Simulation summary

a-Si₀.₁₆Sb₀.₂Se₀.₆₄ | r2SCAN+rVV10 (remark: a learned potential made the glass; this method failed its lab check; its conductivities tend to be low) | 600 K thermal conductivity by the Allen-Feldman (AF) method 0.146 W m⁻¹ K⁻¹
amorphous In41Sn23Ga19W17 oxide | r2SCAN+rVV10 (remark: a learned potential made the glass; this method failed its lab check; its conductivities tend to be low) | 100 K thermal conductivity by the Allen-Feldman (AF) method 0.400 W m⁻¹ K⁻¹ | 150 K thermal conductivity by the Allen-Feldman (AF) method 0.524 W m⁻¹ K⁻¹ | 200 K thermal conductivity by the Allen-Feldman (AF) method 0.610 W m⁻¹ K⁻¹ | 250 K thermal conductivity by the Allen-Feldman (AF) method 0.669 W m⁻¹ K⁻¹ | 400 K thermal conductivity by the Allen-Feldman (AF) method 0.764 W m⁻¹ K⁻¹ | 500 K thermal conductivity by the Allen-Feldman (AF) method 0.794 W m⁻¹ K⁻¹
a-Zn₀.₃₁Mg₀.₃In₀.₂₉Ga₀.₁O₁.₁₉₅ | r2SCAN+rVV10 (remark: a learned potential made the glass; this method failed its lab check; its conductivities tend to be low) | 600 K thermal conductivity by the Allen-Feldman (AF) method 0.950 W m⁻¹ K⁻¹
a-In₀.₁₂As₀.₃₈Te₀.₅ | r2SCAN+rVV10 (remark: a learned potential made the glass; this method failed its lab check; its conductivities tend to be low) | 600 K thermal conductivity by the Allen-Feldman (AF) method 0.133 W m⁻¹ K⁻¹
a-Zr₀.₈₄Ti₀.₁₆O₂ | r2SCAN+rVV10 (remark: a learned potential made the glass; this method failed its lab check; its conductivities tend to be low) | 100 K thermal conductivity by the Allen-Feldman (AF) method 0.496 W m⁻¹ K⁻¹ | 150 K thermal conductivity by the Allen-Feldman (AF) method 0.719 W m⁻¹ K⁻¹ | 200 K thermal conductivity by the Allen-Feldman (AF) method 0.878 W m⁻¹ K⁻¹ | 250 K thermal conductivity by the Allen-Feldman (AF) method 0.990 W m⁻¹ K⁻¹ | 400 K thermal conductivity by the Allen-Feldman (AF) method 1.16 W m⁻¹ K⁻¹ | 500 K thermal conductivity by the Allen-Feldman (AF) method 1.22 W m⁻¹ K⁻¹
amorphous Al60Ti40 oxide | r2SCAN+rVV10 (remark: a learned potential made the glass; this method failed its lab check; its conductivities tend to be low) | 600 K thermal conductivity by the Allen-Feldman (AF) method 1.68 W m⁻¹ K⁻¹
a-Ge₀.₂₆Sb₀.₁₇Se₀.₅₇ | r2SCAN+rVV10 (remark: a learned potential made the glass; this method failed its lab check; its conductivities tend to be low) | 600 K thermal conductivity by the Allen-Feldman (AF) method 0.162 W m⁻¹ K⁻¹
a-Ge₀.₂₂Sb₀.₃₁Se₀.₄₇ | r2SCAN+rVV10 (remark: a learned potential made the glass; this method failed its lab check; its conductivities tend to be low) | 600 K thermal conductivity by the Allen-Feldman (AF) method 0.162 W m⁻¹ K⁻¹
a-Si-N-C-H (28 at.% N, 20 at.% C and 16 at.% H, balance Si, 2.019 g/cm3) | r2SCAN+rVV10 (remark: a learned potential made the glass; this method failed its lab check; its conductivities tend to be low) | 600 K thermal conductivity by the Allen-Feldman (AF) method 0.949 W m⁻¹ K⁻¹
a-Ti₀.₅₇La₀.₃₁Al₀.₁₂O₁.₇₈₅ | r2SCAN+rVV10 (remark: a learned potential made the glass; this method failed its lab check; its conductivities tend to be low) | 100 K thermal conductivity by the Allen-Feldman (AF) method 0.424 W m⁻¹ K⁻¹ | 150 K thermal conductivity by the Allen-Feldman (AF) method 0.608 W m⁻¹ K⁻¹ | 200 K thermal conductivity by the Allen-Feldman (AF) method 0.744 W m⁻¹ K⁻¹ | 250 K thermal conductivity by the Allen-Feldman (AF) method 0.842 W m⁻¹ K⁻¹ | 400 K thermal conductivity by the Allen-Feldman (AF) method 1.00 W m⁻¹ K⁻¹ | 500 K thermal conductivity by the Allen-Feldman (AF) method 1.05 W m⁻¹ K⁻¹
amorphous Zn50Hf25Mg25 oxide | r2SCAN+rVV10 (remark: a learned potential made the glass; this method failed its lab check; its conductivities tend to be low) | 600 K thermal conductivity by the Allen-Feldman (AF) method 0.913 W m⁻¹ K⁻¹
a-SiAlOxNy (Si:Al = 67:33, O:N = 35:65) | r2SCAN+rVV10 (remark: a learned potential made the glass; this method failed its lab check; its conductivities tend to be low) | 600 K thermal conductivity by the Allen-Feldman (AF) method 1.69 W m⁻¹ K⁻¹